Computed values

KAg2Br4 (space group C2/c) by r2SCAN+rVV10 => electrons per atom (filled shells, K 3p) 6.0, band centre from the Fermi level (filled shells, K 3p) -12.94 eV, electrons per atom (filled shells, Ag 4d) 9.8, band centre from the Fermi level (filled shells, Ag 4d) -3.07 eV, electrons per atom (filled shells, Br 4p) 5.5, band centre from the Fermi level (filled shells, Br 4p) -2.44 eV
CsCu3O2 (space group P-3m1) by HSE06 => birefringence at 193 nm on HSE06's bands 0.106, refractive index at 193 nm on HSE06's bands 1.67
hexagonal CMoNNb (space group P-6m2, hexagonal) by PBEsol => density of states within about 0.2 eV of the Fermi level 0.305 states/eV per atom, shear modulus (Hill average) 221.2 GPa, Young's modulus (Hill average) 545.2 GPa, elastic constant C11 551.0 GPa, elastic constant C12 202.2 GPa, elastic constant C13 202.3 GPa
orthorhombic Cl₆Na₄Sr (space group Cmcm, orthorhombic) by r2SCAN => electron density of states mass 0.52 m_e, effective density of conduction states at 300 K 9.5e+18 per cm³, distance to the next conduction band 0.00 eV, hole mass 3.2 m_e, hole density of states mass 2.9 m_e, effective density of valence states at 300 K 1.2e+20 per cm³
orthorhombic InLa₃O₆ (space group Cmc2₁, orthorhombic) by GW (G0W0 from r2SCAN) => calculated band gap 4.68 eV
Sr3Bi2S6 (space group R-3m) by MACE-MPA-0+D3(BJ) (machine-learned potential) => bulk modulus 37 GPa
orthorhombic OsSiZr (space group Pnma, orthorhombic) by r2SCAN => shear modulus 110 GPa, Young's modulus 281 GPa, Poisson ratio 0.28, density 10.6 g/cm³, hydrostatic bulk modulus 213 GPa, universal anisotropy index 0.31
Co2In2Si3 (space group P-3m1) by r2SCAN => density 6.33 g/cm³, cohesive energy 4.30 eV/atom, states at Fermi level 0.32 per eV per atom
triclinic B₂InMnO₆ (space group P-1, triclinic) by HSE06 => calculated band gap 3.15 eV
orthorhombic Cl₃F (space group Cmc2₁, orthorhombic), 6 GPa by HSE06+D3 => longest distance from Cl to its first shell of neighbours 1.967 Å, change in volume -33.73 %
tetragonal IrMo₂ (space group I4/mmm, tetragonal) by r2SCAN => resistivity times mean free path, ρλ (in the basal plane) 8.629 10⁻¹⁶ Ω m², resistivity times mean free path, ρλ (along c) 11.10 10⁻¹⁶ Ω m²
monoclinic Na₃S₆Sb₂Sc (space group C2/m, monoclinic) by r2SCAN => volume 21.9 Å³ per atom
AlTaO4 (space group I41md), O vacancy, site 8b at 0 0.2 0.25 by r2SCAN with HSE06 band edges (remark: further charges may be stable) => emission width at 300 K (hole capture at charge +1) 0.72 eV
monoclinic ErLi₂NaO₃ (space group P2₁/c, monoclinic) by r2SCAN => volume 10.8 Å³ per atom
monoclinic CuK₃Sb₂ (space group P2₁, monoclinic) by r2SCAN => volume 36.6 Å³ per atom
tetragonal ordered ZnGe₀.₅Si₀.₅P₂ (space group I-4, tetragonal) by GW (G0W0 from r2SCAN) => calculated band gap 2.05 eV
GaAlCrF6 (space group C2) by r2SCAN+U => gap slope with pressure -34.9 meV/GPa, calculated gap slope with log volume 0.93 eV, calculated least direct gap slope with log volume 0.88 eV, log moment slope with log volume 0.01, hydrostatic bulk modulus 26.5 GPa
monoclinic CaIrLa₂O₆ (space group P2₁/c, monoclinic) by r2SCAN => energy above hull 15 meV/atom, cohesive energy 6.21 eV/atom, density 7.32 g/cm³, formation energy with spin-orbit coupling -2.812 eV/atom, cohesive energy with spin-orbit coupling 6.13 eV/atom
Ca2CoRh2Ir2B4 (space group Fmmm) by r2SCAN => plasma frequency 3.11 eV, rms Fermi velocity 3.66 ×10⁵ m/s, resistivity times mean free path 21.5 ×10⁻¹⁶ Ω m², lowest plasma frequency 2.25 eV, highest plasma frequency 3.80 eV, resistivity times mean free path along best axis 16.1 ×10⁻¹⁶ Ω m²
trigonal Ni₂Zn (space group P-3m1, trigonal) by r2SCAN => field gradient Vzz (Zn) 0.20 ×10²¹ V/m², field gradient's asymmetry (Zn) 0.00, quadrupole coupling size (Zn) 0.591 MHz, highest NQR line (Zn) 0.177 MHz
C7H3N4I (space group P21) by r2SCAN+rVV10 => energy above hull 418 meV/atom, cohesive energy 5.18 eV/atom, density 2.32 g/cm³, formation energy with spin-orbit coupling 0.258 eV/atom
hexagonal hafnium digermanide (space group P6₂22, hexagonal) by r2SCAN => states at Fermi level with spin-orbit coupling 0.34 per eV per atom
tetragonal AlAuV₂ (space group I4/mmm, tetragonal) by r2SCAN => net moment 0.00 μB per atom
orthorhombic Ba₃LaTe₄ (space group Cmmm, orthorhombic) by r2SCAN+rVV10 => unscreened plasma energy of free electrons 2.70 eV, least unscreened plasma energy over polarisations 2.58 eV, lowest plasmon 10.89 eV, interband onset 0.53 eV, sunlight absorbed by an opaque piece 77 %, daylight through a 10 nm film 90 %
orthorhombic La₂O₈S₂Ta₃ (space group Pnnm, orthorhombic), Ta vacancy defect, Wyckoff position 4e at (0, 0, 0.29) by HSE06 => transition level above valence band (+1/0) 0.48 eV, transition level below conduction band (+1/0) 1.32 eV, transition level above valence band (-2/-3) 1.17 eV, transition level below conduction band (-2/-3) 0.63 eV
trigonal Ca₃Ga₃O₁₄SbSi₂ (space group P321, trigonal), hole transport by HSE06 + SOC (remark: The holes are so heavy that they may hop rather than move in bands, which the calculation assumes) => Seebeck coefficient at 300 K (doping 1e+18 per cm³) 787 μV/K, Seebeck coefficient at 300 K (doping 1e+19 per cm³) 588 μV/K, Seebeck coefficient at 300 K (doping 1e+20 per cm³) 390 μV/K, Seebeck coefficient at 300 K (doping 1e+21 per cm³) 194 μV/K
rhombohedral Ir₂Nb₃V₃ (space group R32, rhombohedral) by r2SCAN => shear modulus 116 GPa, Young's modulus 299 GPa, Poisson ratio 0.29, density 11.1 g/cm³, hydrostatic bulk modulus 241 GPa, universal anisotropy index 0.33
trigonal Bi₂LaLi₃ (space group P-3m1, trigonal) by r2SCAN + SOC (remark: The undoped crystal's own electrons and holes change the coefficient by 10 μV/K or more up to 10¹⁹ per cm³ at 300 K, up to 10²⁰ at 600 K and up to 10²⁰ at 900 K, and the second set's often at heavier doping and lower temperature too. Those values, of which some even have their sign reversed, hang on the overlap, and on giving electrons and holes the same relaxation time. r2SCAN can close a real gap. HSE06 gives these bands no gap) => undoped carriers of each sign (300 K) 1.2e+19 per cm³, undoped carriers of each sign (600 K) 3.7e+19 per cm³, undoped carriers of each sign (900 K) 7.8e+19 per cm³
orthorhombic Mg₂NiO₃ (space group Immm, orthorhombic), (010) face, Mg₂NiO₃ termination above Mg₂NiO₃ by r2SCAN+U => outer atoms move out from slab middle (O) 0.01 Å, outer atoms move out from slab middle (Mg) -0.03 Å, outer atoms move out from slab middle (Ni) -0.03 Å
trigonal S₄Te₂VW₂ (space group P3m1, trigonal) by rev-vdW-DF2 => volume 20.5 Å³ per atom
monoclinic AgAl₂Mg₂ (space group C2/m, monoclinic) by r2SCAN => elastic constant (C11) 124 GPa, elastic constant (C12) 51.4 GPa, elastic constant (C13) 43.5 GPa, elastic constant (C22) 120 GPa, elastic constant (C23) 40.4 GPa, elastic constant (C33) 81.8 GPa
orthorhombic Ca₂Ni₃Si₅ (space group Ibam, orthorhombic) by r2SCAN => states at the Fermi level per eV per atom of its element (Ca 3d) 0.26, states at the Fermi level per eV per atom of its element (Ni 3d) 0.31, states at the Fermi level per eV per atom of its element (Si 3p) 0.27